First-principles data

- ZnLiKS₂ in I4̄m2, tetragonal: r2SCAN volume of the unit cell 205.1 Å³, number of atoms in the cell 10
- AlAgTa in Cmme, orthorhombic: r2SCAN volume of the unit cell (Z = 8) 402.7 Å³, volume per atom 16.78 Å³
- Sn₃CoY₂ in Cm, monoclinic: PBEsol volume of the unit cell 269.4 Å³, number of atoms in the cell 12
- trinickel silicide in Pm3̄m, cubic: B3LYP volume of the unit cell (Z = 1) 43.28 Å³, volume per atom 10.82 Å³
- Nb₄AsP₃ in Pmm2, orthorhombic: r2SCAN volume of the unit cell 130.7 Å³, number of formula units Z 1
- Bi₃Sn₂Cs₆Sb₃ in P1, triclinic: PBEsol (remark: doubtful: it relaxed to a cell whose proportions differ from the given one's by over 8%) volume of the unit cell (Z = 1) 627.6 Å³
- Ca₂SrBaSi₂ in Pmn2₁, orthorhombic: r2SCAN volume of the unit cell 380.5 Å³, number of formula units Z 2
- Sn₂MnCuSe₅ in Cmc2₁, orthorhombic: r2SCAN volume of the unit cell 843.5 Å³, number of formula units Z 4, volume per atom 23.43 Å³
- SnAgSr in P6̄2m, hexagonal: vdW-DF2 volume of the unit cell (Z = 3) 273.1 Å³
- YScO₃ in P3m1, trigonal: BLYP volume of the unit cell 65.23 Å³, number of atoms in the cell 5
- CdSr₂As₂ in Cmc2₁, orthorhombic: r2SCAN volume of the unit cell 580.0 Å³, number of atoms in the cell 20
- BiSc₂SbS₆ in Cm, monoclinic: r²SCAN+D3(BJ) volume of the unit cell 460.9 Å³, number of atoms in the cell 20
- NiO2F in C2221: r2SCAN volume of the unit cell (Z = 4) 149.3 Å³
- Ga₂CaAsPO₇ in R3, rhombohedral: HSE06 volume of the unit cell (hexagonal axes) 543.8 Å³, number of formula units Z 3
- NiHfO3 in R-3: PBE volume of the unit cell (hexagonal axes, Z = 6) 343.5 Å³
- NiCoPdSi₆ in Imm2, orthorhombic: PBEsol volume of the unit cell (18 atoms) 245.6 Å³, volume per atom 13.65 Å³